Computed values

Calculations on OsNbO4 in P21 with r²SCAN yield a unit cell volume of 133.9 Å³, a number of atoms in the cell of 12 and a volume per atom of 11.16 Å³.
With r2SCAN+SOC, we obtain for C1 Hf2 N3 Ti2 in Cmmm, No. 65 a conventional cell volume of 174.0 Å³, a number of atoms in the cell of 16 and a volume per atom of 10.87 Å³.